DFT results

With r²SCAN+U, we obtain for cesium hexafluoronickelate(IV) (Fm3̄m) a volume of the unit cell (Z = 4) of 703.8 Å³. Calculations on indium monosulfide (C2/m) with r²SCAN+rVV10 yield a volume of the unit cell (Z = 4) of 187.8 Å³. With r²SCAN+rVV10, we obtain for ordered LaAs₀.₂₅P₀.₇₅ (Pm3̄m) a volume of the unit cell of 225.0 Å³ and a number of atoms in the cell of 8. Calculations on Li5TiCl8 (Cmmm) with r²SCAN+U yield a volume of the unit cell (28 atoms) of 543.2 Å³. Calculations on indium gallium aluminum antimonide (InGa₂Al₃Sb₆) (Pm) with PET-OMat-S+D3(BJ) (machine-learned potential) yield a volume of the unit cell (Z = 1) of 359.1 Å³. With PET-MAD-S 1.6 (machine-learned potential), we obtain for luzonite-type InGa₃N₄ a volume of the unit cell of 98.83 Å³ and a number of formula units Z of 1. Calculations on RuIrO₃(TeO₃) (P2₁) with r²SCAN+rVV10 yield a volume of the unit cell (18 atoms) of 218.0 Å³. With r²SCAN+rVV10, we obtain for thallium barium vanadium oxide (Tl₄BaV₂O₈) (R3̄m) a volume of the unit cell (hexagonal axes, 45 atoms) of 813.1 Å³. With GFN1-xTB (tight binding), we obtain for In₂PAs (P4̄m2) a volume of the unit cell of 109.0 Å³, a number of formula units Z of 1 and a volume per atom of 27.24 Å³. With PET-OMAD-S+D3(BJ) (machine-learned potential), we obtain for alpha-bismuth selenide a volume of the unit cell (hexagonal axes, Z = 3) of 398.5 Å³. Calculations on W (Fd-3m) with DFT (PBEsol) yield a volume of the unit cell of 392.9 Å³ and a number of atoms in the cell of 24. Calculations on FeOBr (Pca21) with r²SCAN+rVV10 yield a volume of the unit cell of 258.1 Å³, a number of atoms in the cell of 12 and a volume per atom of 21.51 Å³.